Compound  Symmetry  Method  Remark  Result
Mo-Pt-Pd compound MoPtPd  No. 44  r²SCAN  -  cell volume (Z = 2) 89.68 Å³; volume per atom 14.95 Å³
thallium gallium aluminum phosphide TlGa<sub>3</sub>Al<sub>2</sub>P<sub>6</sub>  No. 156  r²SCAN  -  cell volume (12 atoms) 257.2 Å³; volume per atom 21.43 Å³
AuTe2Br  P1  BEEF-vdW  -  conventional cell volume (4 atoms) 129.6 Å³; volume per atom 32.39 Å³
Ti-Mo compound Ti<sub>3</sub>Mo<sub>5</sub>  No. 229  r²SCAN  -  unit cell volume 249.5 Å³; number of atoms in the cell 16
Hf-Ir-Co-Al compound HfIrCoAl  No. 119  r²SCAN  -  unit cell volume (8 atoms) 118.6 Å³
Y-Fe compound YFe  No. 194  vdW-DF3-opt1  -  unit cell volume (4 atoms) 77.58 Å³
Co2Rh4Be3Al2  I4/mmm  GGA-PBEsol  -  conventional cell volume (Z = 2) 246.4 Å³; volume per atom 11.20 Å³
NaCuHfSe3  Pnma  r2SCAN+rVV10  -  conventional cell volume 520.3 Å³; number of formula units Z 4
Mg2Pt5P2  P4/mmm  PET-OMat-S (machine-learned potential)  -  volume of the unit cell 142.9 Å³; number of formula units Z 1
magnesium niobium nitride Mg<sub>2</sub>NbN<sub>3</sub>  No. 15  r²SCAN  -  volume of the unit cell (Z = 4) 293.5 Å³
YbBrF  No. 129  r2SCAN+rVV10  -  unit cell volume 115.5 Å³; number of atoms in the cell 6
ordered Zn<sub>0.75</sub>Hg<sub>0.25</sub>Se  No. 6  GGA-PBEsol  -  unit-cell volume 190.5 Å³; number of atoms in the cell 8
CaMgSi2Ge  Pm  r2SCAN+D3(BJ)  -  unit cell volume (Z = 2) 227.4 Å³
Ta-Ir compound Ta<sub>3</sub>Ir  No. 223  GGA-PBE  -  unit cell volume 137.9 Å³; number of formula units Z 2; volume per atom 17.24 Å³
Hf-Ag-Cu compound Hf<sub>4</sub>AgCu  No. 123  vdW-DF-cx  -  cell volume V 114.7 Å³; number of atoms in the cell 6
ordered Mo<sub>0.25</sub>W<sub>0.75</sub>S<sub>0.25</sub>Se<sub>1.75</sub>  No. 156  GFN1-xTB (tight binding)  doubtful: it relaxed to a cell whose proportions differ from the given one's by over 8%  cell volume V (12 atoms) 224.8 Å³; volume per atom 18.73 Å³
Ag2CuTaTe4  P-42m  r2SCANh  -  unit cell volume 248.5 Å³; number of atoms in the cell 8
In<sub>5</sub>Sb<sub>3</sub>As<sub>2</sub>  No. 119  SCAN  -  conventional cell volume 642.6 Å³; number of formula units Z 2; volume per atom 32.13 Å³
thallium palladium platinum fluoride Tl<sub>2</sub>PdPtF<sub>6</sub>  No. 225  GGA-PBE  -  volume of the unit cell (40 atoms) 681.2 Å³; volume per atom 17.03 Å³
AlB2-type BaGa<sub>2</sub>  -  HISS+SOC  -  unit-cell volume (3 atoms) 86.76 Å³
ruthenium germanide Ru<sub>2</sub>Ge  No. 62  r2SCAN+D3(BJ)  -  unit-cell volume (Z = 4) 162.9 Å³
chromium arsenide Cr<sub>4</sub>As<sub>3</sub>  No. 8  r²SCAN  -  unit cell volume (Z = 4) 455.3 Å³
CrVO4  P-421m  GGA-PBE  -  unit-cell volume (12 atoms) 119.2 Å³; volume per atom 9.934 Å³
rubidium lead iodide RbPbI<sub>3</sub>  No. 62  r2SCAN+rVV10  -  volume of the conventional unit cell 846.8 Å³; number of formula units Z 4; volume per atom 42.34 Å³